PbSn$_{2}$ZnSe$_{4}$ in Pmm2 (constrained to the PbSn$_{2}$ZnS$_{4}$ lattice) was studied in r2SCAN, where its density of electronic states g(E) within roughly 0.2 eV on either side of the Fermi level equals 0.066 states/eV per atom.
Within r2SCAN, AgHg$_{2}$InS$_{4}$ in I$\bar{4}$2m (uniaxial strain ∥ [001]: +2%) is found to have a strain energy of 0.762 meV atom⁻¹ and a uniaxial tensile stress (negative in compression) of 0.488 GPa.
Ba$_{2}$CuO$_{2}$Br in R$\bar{3}$m was studied in r²SCAN+rVV10, where its one-dimensional rms displacement of Ba atoms at 0 K equals 0.041 angstrom, its one-dimensional rms displacement of Cu atoms at 0 K equals 0.050 angstrom, its one-dimensional rms displacement of O atoms at 0 K equals 0.064 angstrom and its one-dimensional rms displacement of Br atoms at 0 K equals 0.052 angstrom.
Within HSE06, Li$_{2}$LaNpF$_{8}$ in I$\bar{4}$ is found to have a calculated E$_{g}$^dir of 4.08 eV.
Within N12, Mg2NbPd3 in P4/mmm (-1% biaxial strain in the (100) plane) is found to have a density of electronic states g(E) within roughly 0.2 eV on either side of the Fermi level of 0.408 states/eV per atom, a strain energy of 2.551 meV atom⁻¹ and an average in-plane stress (σ$_{xx}$ + σ$_{yy}$)/2 (tensile > 0) of -2.456 GPa.
Within r²SCAN+D3(BJ), C$_{3}$H$_{6}$N$_{2}$S in P2$_{1}$/c (at a pressure of 2 GPa) (remark: without LO-TO splitting) is found to have a maximum zone-center phonon frequency (no LO-TO splitting) of 3528 cm^-1.
Ti$_{3}$Nb$_{3}$GeSi$_{2}$ in P$\bar{6}$2m was studied in r2SCAN, where its interband part of Im ε(ω) at a photon energy of 3 eV equals 14 and its interband part of Im ε(ω) at a photon energy of 5 eV equals 9.7.
Mg$_{3}$Cu$_{2}$Ga in Fd$\bar{3}$m was studied in r2SCAN, where its plasma frequency ω$_{p}$ equals 3.11 eV, its root mean square (RMS) electron velocity on the Fermi surface equals 5.54 ×10⁵ m/s and its resistivity–mean free path product (ρλ) equals 32.5 ×10⁻¹⁶ Ω m².
Within r²SCAN+U, BaCu$_{2}$V$_{2}$O$_{8}$ in I$\bar{4}$2d is found to have a total magnetic moment per atom of 0.0 μ_B/atom.
VNbP$_{2}$ in P$\bar{3}$m1 was studied in PBEsol, where its density of electronic states g(E) within roughly 0.2 eV on either side of the Fermi level equals 0.535 states/eV per atom, its Fermi-surface average of v$_{F}$ equals 2.657 10⁵ m/s, its polycrystalline shear modulus in the Voigt-Reuss-Hill approximation equals 116.0 GPa, its Hill Young's modulus E$_{H}$ equals 289.5 GPa, its elastic modulus C$_{11}$ equals 256.6 GPa and its elastic modulus C$_{12}$ equals 115.1 GPa.
Hf$_{3}$Ga$_{3}$Al$_{2}$ in Cmcm was studied in r2SCAN, where its interband part of Im ε(ω) at a photon energy of 0.5 eV equals 63, its interband part of Im ε(ω) at a photon energy of 0.75 eV equals 41, its interband part of Im ε(ω) at a photon energy of 1 eV equals 37, its interband part of Im ε(ω) at a photon energy of 1.25 eV equals 32, its interband part of Im ε(ω) at a photon energy of 1.5 eV equals 27 and its interband part of Im ε(ω) at a photon energy of 2 eV equals 23.
Within r2SCAN, Ni7Ge3 in C2/m is found to have a shear modulus G of 56.5 GPa, a modulus of elasticity of 154 GPa, a Poisson ratio of 0.37, a density of 9.21 g cm⁻³, a hydrostatic bulk modulus of 189 GPa and a Ranganathan–Ostoja-Starzewski anisotropy index of 2.2.
HfZr2Pd in P4mm was studied in r2SCAN, where its ΔH$_{f}$ equals -0.3 eV/atom.
Zn2SeS in Pna21 was studied in r²SCAN+rVV10, where its total magnetic moment per atom equals 0.0 μ_B/atom.
Within r²SCAN+rVV10, ZnInGeAs3 in Cm is found to have a bulk modulus divided by modulus of rigidity of 1.83, a longitudinal speed of sound of 4.59 km s⁻¹, a transverse acoustic velocity of 2.58 km s⁻¹, a Debye sound velocity v$_{D}$ of 2.87 km s⁻¹, a θ$_{D}$ of 295 K and a κ$_{L}$,min of 0.65 W m-1 K-1.
Within r²SCAN+rVV10, Cu$_{2}$ZnSnTe$_{3}$Se in Cm is found to have a density of states at the Fermi energy including spin-orbit interaction of 0.02 per eV per atom.
Within r2SCAN, ZrTaCr in Imma is found to have a total magnetic moment per atom of 0.0 μ_B/atom.
Within AM05, Cd2GeO4 in I-42m is found to have a calculated E$_{gap}$ of 1.4 eV. When Cd2GeO4 (amorphous) is measured, the optical gap is 3.4 eV.
Cu$_{2}$SnGeO$_{6}$ in Pmm2 was studied in MS0 (remark: not the ground state; doubtful: it includes the strain energy of another functional's geometry), where its enthalpy of mixing ΔH$_{mix}$ from the Pmma end members CuGeO$_{3}$ and CuSnO$_{3}$ equals 37.03 meV atom⁻¹.
Within BEEF-vdW, NaNO2 in Imm2 is found to have a ΔH$_{f}$ of -0.9 eV/atom. In the lab, NaNO2 (Imm2) shows a formation enthalpy of -358.7 kJ/mol (298 K).
Within r2SCAN, Cs$_{2}$CaI$_{4}$ in I4/mmm is found to have an a-axis lattice constant of 6.130 angstrom, a unit cell dimension c of 19.30 angstrom, a density of 3.726 g cm⁻³, a mean nearest-neighbour (NN) spacing of 3.300 angstrom, a minimum first-shell distance around Ca of 3.065 angstrom and a maximum first-shell bond length around calcium of 3.125 angstrom.
F on Te's site in Cu2HgSiTeS3 in Cm (in the growth that favours it most) was studied in r²SCAN with HSE06 band edges, where its defect formation energy of the +1 charge state for E$_{F}$ at the valence band edge equals 0.09 eV, its defect formation energy of the 0 charge state for E$_{F}$ at the valence band edge equals 1.01 eV and its defect formation energy of the -1 charge state for E$_{F}$ at the valence band edge equals 1.65 eV.
Within r2SCAN, Gd$_{4}$PtSi$_{3}$ in Pm is found to have a total magnetic moment per atom of 3.8 μ_B/atom.
Within r2SCAN, the Hf$_{5}$N$_{2}$ (100) surface in C2/c (top layer half a plane of Hf, then Hf and N) is found to have a mean tensile surface stress (τ$_{11}$ + τ$_{22}$)/2 of 1.7 N/m.
Within r2SCAN, Ce$_{4}$NpS$_{10}$ in I4/m is found to have a V/N of 23 Å³ per atom.
Within HSE06, Sc$_{4}$RuPd$_{2}$Zn in R$\bar{3}$m is found to have a V/N of 18 Å³ per atom.
Within PBEsol, ordered Zr$_{0.75}$Ti$_{0.25}$Se in Fdd2 (ε$_{biax}$ = -0.8% in the (100) plane) is found to have a V/N of 19 Å³ per atom.
Within HSE06, the ordered NbW$_{0.8}$Mo$_{0.2}$ (110) surface in P4/mmm (film 4.5 angstroms in thickness) is found to have a workfunction of 4.5 eV.
C15 ZrFe$_{2}$ in Fd$\bar{3}$m (ε$_{biax}$ = -1.5% in the (001) plane) was studied in SevenNet-0 (machine-learned potential), where its strain energy equals 4.165 meV atom⁻¹ and its average in-plane stress (σ$_{xx}$ + σ$_{yy}$)/2 (tensile > 0) equals -3.112 GPa.
Y4SiSe3 in Pm-3m was studied in r2SCAN, where its Y 4d orbital occupancy per atom equals 2.1, its Si 3p orbital occupancy per atom equals 3.3, its centroid of the occupied Si 3p PDOS (E$_{F}$ = 0) equals -2.01 eV, its Se 4p orbital occupancy per atom equals 4.6 and its centroid of the occupied Se 4p PDOS (E$_{F}$ = 0) equals -5.03 eV.
Within r²SCAN+rVV10, ML Bi$_{2}$Se$_{3}$ in contact with HfN(100) (remark: the sheet didn't stay whole) is found to have a work of adhesion W$_{adh}$ for rigid separation of 2.394 J/m2, a height of the monolayer above the substrate surface of 2.719 angstrom, a WF of the contact of 2.272 eV and a vacuum level with the sheet relative to that without it of 2.319 eV.
Hf$_{6}$AuAl$_{2}$ in P$\bar{6}$2m was studied in r2SCAN, where its shear modulus G equals 70.4 GPa, its modulus of elasticity equals 179 GPa, its Poisson ratio equals 0.27, its density equals 12 g cm⁻³, its hydrostatic bulk modulus equals 128 GPa and its Ranganathan–Ostoja-Starzewski anisotropy index equals 0.12.